hybrid DFT (HSE06) run on PbVO3 (P4/mmm) finished: volume of the conventional unit cell (5 atoms) = 56.81 Å³
MACE-MPA-0 (machine-learned potential) run on Pb2SnTiO6 (P4/mmm) finished: volume of the conventional unit cell (10 atoms) = 132.4 Å³, volume per atom = 13.24 Å³
DFT (r2SCAN) run on SrZn2Si2 (I4/mmm) finished: volume of the conventional unit cell (Z = 2) = 190.0 Å³
DFT (PBE) run on RbAu3PI (P3m1) finished: volume of the conventional unit cell = 210.7 Å³, number of formula units Z = 1
SevenNet-0 (machine-learned potential) run on LaIrCo2 (C2/m) finished: volume of the conventional unit cell (Z = 2) = 146.2 Å³, volume per atom = 18.27 Å³
DFT (PBEsol) run on Nb3Ta2Mo2 (R-3m) finished: volume of the conventional unit cell (hexagonal axes) = 353.1 Å³, number of formula units Z = 3
r2SCAN+U run on KFeMo2O8 (P-3m1) finished: volume of the conventional unit cell (12 atoms) = 198.2 Å³
DFT (PBEsol) run on wolframite-type gallium niobate finished: volume of the conventional unit cell = 127.2 Å³, number of atoms in the cell = 12
PET-OMat-S (machine-learned potential) run on IrNi (P4/mmm) finished: volume of the conventional unit cell = 25.44 Å³, number of formula units Z = 1, volume per atom = 12.72 Å³
PBE+D3 run on L12 lanthanum tristannide (Pm-3m) finished: volume of the conventional unit cell (4 atoms) = 111.1 Å³, volume per atom = 27.78 Å³
PET-OMAD-S (machine-learned potential) run on Ag3ZnAl6 (P-3m1) finished: volume of the conventional unit cell = 160.4 Å³, number of atoms in the cell = 10
DFT (r2SCAN) run on K5SiN3 (P2_1/m) finished: volume of the conventional unit cell = 2411 Å³, number of atoms in the cell = 72
r2SCAN+U+rVV10 run on Hg3MnBr8 (R-3m) finished: volume of the conventional unit cell (hexagonal axes) = 1041 Å³, number of formula units Z = 3
revTPSS run on lanthanum copper oxysulfide (LaCuOS) (P4/nmm) finished: volume of the conventional unit cell = 132.2 Å³, number of atoms in the cell = 8, volume per atom = 16.53 Å³
DFT (LDA) run on CsYHgSe3 (Cmcm) finished: volume of the conventional unit cell (Z = 4) = 694.8 Å³, volume per atom = 28.95 Å³
r2SCAN+rVV10 run on strontium bromide (SrBr2) (Pbca) finished: volume of the conventional unit cell = 791.0 Å³, number of formula units Z = 8
DFT (r2SCAN) run on K2SrAl4Si4 (I4/mmm) finished: volume of the conventional unit cell (22 atoms) = 504.2 Å³
DFT (PBEsol) run on GaAlNAs (P3m1) finished: volume of the conventional unit cell (4 atoms) = 64.23 Å³
PET-OMAD-S (machine-learned potential) run on Ga4Al2As3NP2 (C2) finished: volume of the conventional unit cell = 465.3 Å³, number of atoms in the cell = 24
r2SCAN+rVV10 run on MgSc2S3 (Immm) finished: volume of the conventional unit cell (Z = 2) = 210.2 Å³
SevenNet-l3i5 (machine-learned potential) run on HfZrCAs (P3m1) (remark: doubtful: it relaxed to a cell whose proportions differ from the given one's by over 8%) finished: volume of the conventional unit cell = 65.59 Å³, number of atoms in the cell = 4
PET-MAD-S 1.6 (machine-learned potential) run on Cd4N2BrI (R-3m) finished: volume of the conventional unit cell (hexagonal axes) = 467.7 Å³, number of formula units Z = 3, volume per atom = 19.49 Å³
DFT (r2SCAN) run on KCeCoS3 (Cmcm) finished: volume of the conventional unit cell = 605.0 Å³, number of atoms in the cell = 24, volume per atom = 25.21 Å³
HSEsol run on phenakite-type FLiBe finished: volume of the conventional unit cell (hexagonal axes) = 1334 Å³, number of atoms in the cell = 126, volume per atom = 10.59 Å³
DFT (LDA) run on magnesium silicide (Mg2Si) (Fm-3m) finished: volume of the conventional unit cell = 244.8 Å³, number of formula units Z = 4
SevenNet-0 (machine-learned potential) run on W2CoAl3 (R-3m) finished: volume of the conventional unit cell (hexagonal axes, 18 atoms) = 248.1 Å³, volume per atom = 13.79 Å³
DFT (PBEsol) run on BaSrZnWO6 (F-43m) finished: volume of the conventional unit cell (40 atoms) = 515.1 Å³
r2SCAN+U run on Rb2FeTiO4 (Cmc2_1) finished: volume of the conventional unit cell = 592.6 Å³, number of atoms in the cell = 32, volume per atom = 18.52 Å³
DFT (r2SCAN) run on CsRuF3 (P4/mmm) finished: volume of the conventional unit cell (Z = 1) = 90.20 Å³
DFT (r2SCAN) run on Mg2Pt4Si3 (Cmce) finished: volume of the conventional unit cell (Z = 4) = 561.6 Å³
DFT (PBEsol) run on 1T-iridium ditelluride finished: volume of the conventional unit cell = 71.51 Å³, number of formula units Z = 1
DFT (r2SCAN) run on Mg3FeInN4 (C222_1) finished: volume of the conventional unit cell = 463.0 Å³, number of atoms in the cell = 36